Zr5Pb3O (P6_3/mcm), (11-22)-oriented surface by DFT-PBEsol => E_surf 1.3 J m⁻²
TiPdSi (P-62m), (10-10) surface, 14.7 Å film by DFT-r2SCAN => E_surf 2.2 J m⁻²
Sc5Se4S (I4/m), (310) surface by DFT-r2SCAN => E_surf 0.5 J m⁻²
Cs4La7Th5Ge10Se14 (P3m1), (0001)-oriented surface by DFT-r2SCAN => E_surf 0.0 J m⁻²
NdSBr (P2_1/c), (010)-oriented surface, S-terminated, with Br beneath by r2SCAN+rVV10 => E_surf 0.9 J m⁻²
Ti3Pt5 (P4/mmm), (110)-oriented surface, 11.7-Å-thick slab by r2SCAN+SOC (remark: doubtful: it includes the strain energy of another functional's geometry) => E_surf 1.6 J m⁻²
CsRb2Ta3O6(BO3)2 (Amm2), (120)-oriented surface by DFT-r2SCAN => E_surf 1.1 J m⁻²
AgGaTeSe (I2_12_12_1), (101)-oriented surface by DFT-r2SCAN => E_surf 0.3 J m⁻²
BaMg2Bi2 (P-3m1), (01-12)-oriented surface by DFT-r2SCAN => E_surf 0.5 J m⁻²
Sc3PdAl3Si2 (P-62m), (11-21)-oriented surface by r2SCAN+rVV10 => E_surf 1.6 J m⁻²
Ca2ScSbO6 (P21/c), (10-1) surface by DFT-r2SCAN => E_surf 1.5 J m⁻²
indium titanate (In2TiO5) (Pnma), (100)-oriented surface, O-terminated, with In, O, O and InTi beneath by DFT-r2SCAN => E_surf 1.1 J m⁻²
tellurium trioxide (TeO3) (Pnna), (010)-oriented surface, terminated by a half layer of O, with O and Te beneath by DFT-r2SCAN => E_surf 0.9 J m⁻²
SrHOBr (C2/m), (010) surface, 6.4 Å film by DFT-PBEsol => E_surf 0.4 J m⁻²
CsCl-type LaTl (Pm-3m), (211) surface by r2SCAN+rVV10 => E_surf 1.0 J m⁻²
ZnAlNOF6 (C2/m), (001)-oriented surface by DFT-r2SCAN => E_surf 0.4 J m⁻²